First-principles data

ScBC (space group P63/mmc), (10-13) surface
functional: DFT-r2SCAN
surface energy: 2.2 J/m2

orthorhombic ClMg2O4P (space group Pna2_1, #33)
functional: r2SCAN shifted to the HSE06 gap
refractive index at 589 nm (along a): 1.64
refractive index at 589 nm (along b): 1.65
refractive index at 589 nm (along c): 1.65

C4H14Br4N2Sn (space group P21/c)
functional: r2SCAN+rVV10
shear modulus: 5.2 GPa
Young's modulus: 13.6 GPa
Poisson ratio: 0.31
density: 2.81 g/cm³
hydrostatic bulk modulus: 11.6 GPa
universal anisotropy index: 1.4

La3IrPt2Zn3 (space group P-62m)
functional: DFT-r2SCAN
remark: metallic, and in good metals electrons carry most of the heat
bulk over shear modulus: 3.15
longitudinal sound speed: 3.55 km/s
transverse sound speed: 1.68 km/s
mean sound speed: 1.89 km/s
Debye temperature: 202 K
minimum lattice thermal conductivity: 0.50 W/(m K)

monoclinic CLi3MgO7P (space group P2_1, #4)
functional: DFT-r2SCAN
mean electron mass: 1.70 m_e

Hf2Pd2GaBi (space group I-42d)
functional: DFT-r2SCAN
hole mass (in the ab plane): 0.65 m_e
hole mass (along c): 0.66 m_e

LiSrCaZnPN4 (space group P21)
functional: r2SCAN+U ΔSCF, scaled to measurement
remark: in a strongly distorted host
estimated energy of Ce³⁺'s lowest 4f-5d absorption: 1.78 eV

hexagonal zinc telluride (space group P6_3mc, #186)
functional: r2SCAN, of the electrons alone, at long wavelengths
birefringence: 0.029
refractive index: 2.764
measured: ZnTe (F-43m): refractive index 2.79 (at 1064 nm)

monoclinic Cs3Dy2PmTe6 (space group C2/m, #12)
functional: r2SCAN+rVV10
electron mass (along b): 0.41 m_e
electron mass (along a): 0.41 m_e
electron mass (normal to the ab plane): 0.61 m_e

Sr3HfO5 (space group P4/mbm)
functional: DFT-HSE06
computed least direct gap: 5.15 eV
computed band gap with spin-orbit coupling: 5.13 eV

tetragonal NSn2Sr4 (space group I4_1/amd, #141)
functional: DFT-r2SCAN
log moment slope with log volume: -0.17
hydrostatic bulk modulus: 39.8 GPa

tetragonal Ba2Ga3Ni4Sn (space group P-4m2, #115)
functional: DFT-r2SCAN
colour CIELAB (L*): 80
colour CIELAB (a*): 0.00
colour CIELAB (b*): 10
colour CIELAB (C*): 10

F-43m CdTe(100) on C2/m CuNbO3(110)
functional: r2SCAN+rVV10
work of separation: 0.60 J/m²
shortest distance across: 2.28 Å
interface dipole: -0.60 eV

SrCa2BiN (space group P4/mmm), La on Ca's site
functional: DFT-HSE06
transition level above valence band (+1/0): 0.83 eV
transition level below conduction band (+1/0): 0.00 eV

monoclinic Bi2Ge2O7 (space group C2/m, #12)
functional: DFT-r2SCAN
strongest infrared line: 663 cm-1
strongest infrared line's intensity: 2284 km/mol
total infrared intensity: 10379 km/mol
highest polar longitudinal frequency: 946 cm-1

MoRu4Al3 (space group P4/mmm)
functional: DFT-r2SCAN
reflectance (450 nm): 53 %
reflectance (550 nm): 54 %
reflectance (633 nm): 53 %
reflectance (650 nm): 53 %